hexagonal PtCo₇ [P6̄m2] by r²SCAN -> maximum local magnetic moment 1.99 Bohr magnetons, saturation magnetization 1.68 T, absolute DOS spin polarization at EF 64 %, energy change from FM to the most stable non-FM ordering 150 meV per magnetic atom
K3ErSi3O8(OH)2 [Pnma], K vacancy, site 8d at 0.14 0.02 0.41 by HSE (remark: further charges may be stable; 4f levels left out) -> (0/−) acceptor level above the valence band 0.71 eV, (0/−) acceptor level below the conduction band 5.82 eV
Hf6GeAs2 [P3] by MACE-MPA-0 (machine-learned potential) -> E_form -0.72 eV/atom
monoclinic EuCa₂I₆ [C2/m] by r2SCAN+rVV10 shifted to the HSE06 gap -> direct absorption onset at α = 1 μm⁻¹ 3.17 eV, calculated energy difference ΔE (absorption onset minus band gap) 0.06 eV, direct absorption onset at α = 10 μm⁻¹ 6.68 eV, coefficient of direct absorption for 589 nm light 0.00 per μm, maximum theoretical PV efficiency for a 0.5-micrometer-thick absorber (direct absorption only) 2.9 %
LaPd2Te2 [Pnma] by r2SCAN+rVV10 -> density ρ 8.29 g/cm3, energy above the lowest-energy combination of other phases 33 meV/atom, cohesive energy 4.68 eV/atom, DOS at the Fermi level 0.32 per eV per atom
orthorhombic FeHf₃C [Cmcm] by r²SCAN -> highest spin moment in any atom-centred sphere 2.37 Bohr magnetons
bixbyite indium sesquioxide [Ia3̄], defect pair of In-site Zn and an interstitial F atom (Zn_{In}–Fᵢ) by r²SCAN (remark: Zn_In–F_i can rearrange into a lower defect; F_i can rearrange into a lower defect) -> Eb (positive means attraction) for (Zn_{In}–Fᵢ)⁻ from Zn_{In}⁻ + Fᵢ⁰ 0.45 eV, Eb (positive means attraction) for (Zn_{In}–Fᵢ)²⁻ from Zn_{In}⁻ + Fᵢ⁻ -0.28 eV
tetragonal strontium hydride iodide [P4/nmm], CB electrons by HSE06 + SOC -> Seebeck coefficient at 600 K and a carrier concentration of 1e+18 cm⁻³ -556 μV/K, Seebeck coefficient at 600 K and a carrier concentration of 1e+19 cm⁻³ -360 μV/K, Seebeck coefficient at 600 K and a carrier concentration of 1e+20 cm⁻³ -183 μV/K, Seebeck coefficient at 600 K and a carrier concentration of 1e+21 cm⁻³ -68 μV/K
tetragonal RhRuScY [P4mm] by r²SCAN -> 4d-projected electron count per Y site in the occupied bands 2.1, occupied Y 4d band center relative to the Fermi level -2.10 eV, 3d-projected electron count per Sc site in the occupied bands 1.7, occupied Sc 3d band center relative to the Fermi level -1.99 eV, 4d-projected electron count per Ru site in the occupied bands 7.5, occupied Ru 4d band center relative to the Fermi level -1.64 eV
triclinic ordered AgCd₀.₅Zn₁.₅GaS₄ [P1], Cd vacancy (V_{Cd}) by r2SCAN with HSE06 band edges (remark: further charges may be stable) -> ZPL position for electron capture by a center of charge -1 1.61 eV, lattice relaxation energy for electron capture by the -1 charge state 0.26 eV, mean phonon energy of the q → q − 1 electron-capture transition with q = -1 32 meV, lower-bound estimate of the Huang–Rhys parameter S for electron trapping in charge state -1 8.0, classical ΔEb for nonradiative electron capture at charge -1 1.78 eV, emission peak energy for radiative electron capture in charge state -1 1.35 eV
tetragonal CuCo₂Hf [P4/mmm] by r²SCAN -> lowest zone-centre optic mode frequency (negative when imaginary) 147.2 cm^-1
monolayer PtSe2 on Sb(0001) by r2SCAN+rVV10 with HSE06 band edges (remark: this method failed a lab check: a barrier's change between two contacts, against spectra) -> Ec − EF at the interface 0.414 eV, EF − Ev at the interface 1.327 eV
Ga5N4Sb [Imm2], on the lattice of Ga5N4As by r²SCAN -> lowest zone-centre optic mode frequency (negative when imaginary) 62.36 cm^-1
SrMo6Se4S4 [P1] by r²SCAN -> stiffness coefficient c45 11.5 GPa, stiffness coefficient c46 -8.8 GPa, stiffness coefficient c56 -7.3 GPa
Co₆₃Ni₂₃Hf₁₄ amorphous alloy by r²SCAN (remark: a learned potential made the glass; some cells are partly ordered) -> cv (harmonic, 100 K) 0.195 J/(g K), cv (harmonic, 150 K) 0.253 J/(g K), cv (harmonic, 200 K) 0.282 J/(g K), cv (harmonic, 250 K) 0.297 J/(g K), cv (harmonic, 300 K) 0.306 J/(g K), cv (harmonic, 400 K) 0.316 J/(g K)
monoclinic tin diiodide [C2/m] by r2SCAN+rVV10 -> volume per atom 38.4 Å3/atom